crystal  space group  theory  elastic constant C12 [GPa]  elastic constant C13 [GPa]  elastic constant C33 [GPa]  elastic constant C44 [GPa]  largest spin moment on one atom [μB]  Poisson's ratio (Hill average)
CoNi<sub>2</sub>Hg intermetallic  P4/mmm, #123  DFT (PBEsol)  130.2  158.3  182.7  80.99  1.775  0.361